Calculated properties

AlHf<sub>2</sub>TaB<sub>8</sub> (#191) | r²SCAN | DOS within ~0.4 eV of E<sub>F</sub> 0.167 states/eV per atom
PaC2 (I4/mmm) | r²SCAN | plasma frequency 5.46 eV | v<sub>F</sub>,rms 4.39 ×10⁵ m/s | figure of merit ρ<sub>0λ</sub> 8.01 ×10⁻¹⁶ Ω m² | ħω_p,min 4.49 eV | Drude plasma energy (maximum over directions) 7.01 eV | best-axis ρλ 5.46 ×10⁻¹⁶ Ω m²
Sc<sub>31</sub>AgSe<sub>32</sub>S<sub>16</sub> (#12), (010) slab | r²SCAN | surface energy γ 0.48 J/m^2
InScN<sub>2</sub> (#141) | MN15 | calculated bandgap energy 3.96 eV
calcium magnesium metasilicate (#15), Si-on-Mg antisite defect (Si<sub>Mg</sub>) | r2SCAN with HSE06 band edges (remark: further charges may be stable) | E<sub>ZPL</sub> (hole capture, initial charge +1) 4.67 eV | Franck-Condon shift d<sub>FC</sub> for capture of a hole by a center of charge +1 2.53 eV | average phonon energy ⟨ħω⟩ for hole trapping at a defect of charge +1 65 meV | Huang–Rhys factor (lower bound) for hole capture in the +1 charge state 39.0 | classical activation energy for non-radiative capture of a hole by the defect with charge +1 0.45 eV | photoluminescence peak energy for radiative recombination of a valence-band hole with the defect in charge state +1 2.13 eV
Sn<sub>3</sub>Pt<sub>2</sub>Ba<sub>3</sub> (#63) | r²SCAN | mean Bader charge on barium atoms 1.22 e | mean Bader charge on platinum atoms -1.40 e | mean Bader charge on tin atoms -0.28 e
N (P63/mmc) | MACE-MPA-0+D3(BJ) (machine-learned potential) | lowest ω<sub>opt</sub>(Γ) (< 0 if imaginary) -46.17 cm-1
C<sub>7</sub>H<sub>7</sub>ClN<sub>2</sub>S (#2) | r2SCAN+rVV10 | mean C Bader volume 10.0 Å3 | mean H Bader volume 5.1 Å3 | mean N Bader volume 14.9 Å3 | mean S Bader volume 32.1 Å3 | mean Cl Bader volume 30.9 Å3
Mg4Zn4S7Se (P3m1) | HSE | calculated bandgap energy 3.13 eV
Ni<sub>2</sub>BaP<sub>8</sub> (#44) | r²SCAN | maximum phonon frequency ω<sub>max</sub> at the Gamma point (no NAC) 519 cm-1 | lowest optic-mode frequency ω<sub>opt</sub>,min -38 cm-1
Zn<sub>5</sub>ZrSc<sub>2</sub> (#38) | r²SCAN | per-atom electron population of the occupied Sc(3d) states 2.3 | centroid of the occupied Sc 3d PDOS (E<sub>F</sub> = 0) -1.68 eV | per-atom electron population of the occupied Zr(4d) states 3.8 | centroid of the occupied Zr 4d PDOS (E<sub>F</sub> = 0) -1.72 eV | per-atom electron population of the occupied Zn(3d) states 9.9 | centroid of the occupied Zn 3d PDOS (E<sub>F</sub> = 0) -7.38 eV
AuAg<sub>2</sub>La<sub>6</sub> (#164) | r²SCAN | real part of the dielectric function at 633 nm -12 | imaginary part of the dielectric constant at a wavelength of 633 nm 19